Computed values

Q: What does PET-MAD-S 1.6 (machine-learned potential) give for RaBi2O6 in P-31m, trigonal?
A: The unit-cell volume (9 atoms) is 160.0 Å³.

Q: What does vdW-DF3-opt2 give for IrRh4 in I4/m, tetragonal?
A: The cell volume is 138.6 Å³ and the number of atoms in the cell is 10.

Task: estimate the HSEsol result for RbPb2ClF4 in P4mm.
Answer: unit cell volume 163.0 Å³ and number of atoms in the cell 8

Q: What does SevenNet-0 (machine-learned potential) give for SrAl2ZrO6 in I-42m, tetragonal?
A: The conventional cell volume (Z = 2) is 208.4 Å³ and the volume per atom is 10.42 Å³.

Task: estimate the r²SCAN result for Ru7Co in P-6m2.
Answer: unit-cell volume (8 atoms) 106.1 Å³

Q: What does PET-MAD-S 1.6 (machine-learned potential) give for HfZrTiN3 in P2/m, monoclinic?
A: The unit cell volume is 133.6 Å³, the number of atoms in the cell is 12 and the volume per atom is 11.13 Å³.

Task: estimate the DFT-LDA result for MoAs in P-6m2.
Answer: conventional cell volume 31.20 Å³ and number of formula units Z 1

Q: What does MS-B86bl give for ZrGa2In in P4/mmm, tetragonal?
A: The unit-cell volume (Z = 1) is 75.69 Å³ and the volume per atom is 18.92 Å³.

Q: What does r²SCAN give for CuCo4AlSe8 in F-43m, cubic?
A: The cell volume (Z = 4) is 1022 Å³.

Q: What does CHGNet 0.3.0 (machine-learned potential) give for NbBi2O6 in Pbca?
A: The volume of the conventional unit cell is 522.1 Å³ and the number of atoms in the cell is 36.

Q: What does r²SCAN give for Y2Mn4SnSi3 in Amm2, orthorhombic?
A: The unit cell volume is 341.1 Å³, the number of formula units Z is 2 and the volume per atom is 17.05 Å³.

Task: estimate the GGA-PBEsol result for SiSn in P63mc, hexagonal.
Answer: volume of the conventional unit cell 107.4 Å³, number of atoms in the cell 4 and volume per atom 26.86 Å³

Q: What does PET-OMat-S (machine-learned potential) give for MnPt5 in Cmmm, orthorhombic?
A: The volume of the unit cell (12 atoms) is 183.9 Å³ and the volume per atom is 15.32 Å³.

Q: What does MACE-MPA-0 (machine-learned potential) give for Hg2Zn2Se3Te in C2, monoclinic?
A: The conventional cell volume is 456.0 Å³ and the number of atoms in the cell is 16.

Q: What does PET-MAD-S 1.6 (machine-learned potential) give for BaLa2Cu in P4mm, tetragonal?
A: The unit cell volume (Z = 1) is 135.1 Å³.

Task: estimate the RPBE result for NiSi in Pmmn, orthorhombic.
Answer: cell volume 47.74 Å³ and number of formula units Z 2

Task: estimate the DFT-LDA result for cubic CaZrO3.
Answer: unit-cell volume 67.19 Å³ and number of atoms in the cell 5

Q: What does PET-OMat-S (machine-learned potential) give for Y2SeS2 in C2/m?
A: The unit cell volume is 540.5 Å³ and the number of formula units Z is 4.

Q: What does r2SCAN+rVV10 give for Li(NH3)2Cl in C2/c, monoclinic?
A: The unit cell volume (40 atoms) is 414.4 Å³ and the volume per atom is 10.36 Å³.

Task: estimate the GGA-PBEsol result for SrHfPb2O6 in F-43m, cubic.
Answer: conventional cell volume 578.0 Å³ and number of formula units Z 4

Q: What does r²SCAN give for HoFe2B2 in I4/mmm?
A: The cell volume is 115.5 Å³ and the number of atoms in the cell is 10.

Task: estimate the r²SCAN result for LuCo3 in R-3m, rhombohedral.
Answer: volume of the unit cell (hexagonal axes) 509.0 Å³ and number of atoms in the cell 36

Q: What does r2SCAN+rVV10 give for Ir2Bi7I3 in Cm, monoclinic?
A: The cell volume V (Z = 2) is 826.6 Å³.

Q: What does GGA-PBEsol give for In2Ga6As5N3 in Pm, monoclinic?
A: The conventional cell volume is 300.4 Å³ and the number of atoms in the cell is 16.

Task: estimate the r²SCAN result for Be2PdO3 in P42/mmc, tetragonal.
Answer: unit-cell volume 103.1 Å³ and number of atoms in the cell 12

Task: estimate the r²SCAN result for MgCeNi2P2 in P-3m1, trigonal.
Answer: cell volume V 93.47 Å³ and number of formula units Z 1

Q: What does r2SCAN+rVV10 give for C22H14 in P21, monoclinic?
A: The unit cell volume is 660.2 Å³ and the number of atoms in the cell is 72.

Q: What does MEAM (force field) give for PdNi2 in P-3m1, trigonal?
A: The conventional cell volume (6 atoms) is 74.72 Å³ and the volume per atom is 12.45 Å³.

Task: estimate the GGA-PBE result for orthorhombic RuTe2.
Answer: unit cell volume (6 atoms) 144.6 Å³

Q: What does GGA-PBEsol give for V2Co3Ni in C2, monoclinic?
A: The unit-cell volume (12 atoms) is 130.5 Å³.

Q: What does r²SCAN give for NdNiC2 in Amm2, orthorhombic?
A: The volume of the conventional unit cell is 105.8 Å³, the number of formula units Z is 2 and the volume per atom is 13.22 Å³.

Q: What does r2SCAN+rVV10 give for NaAsTeO6 in P312, trigonal?
A: The cell volume (9 atoms) is 109.2 Å³.